crystal & space group & theory & cell volume [Å³] & number of atoms in the cell \\
\hline
CdI2-type GeI2 & P-3m1 & r2SCAN+rVV10 & 106.5 & 3 \\